DFT results

At the BEEF-vdW level, In2IrLi in Fm-3m shows a unit-cell volume of 283.4 Å³ and a number of atoms in the cell of 16.
According to PBE, MgZnO2 in Pmn21 has a unit-cell volume of 98.21 Å³ and a number of formula units Z of 2.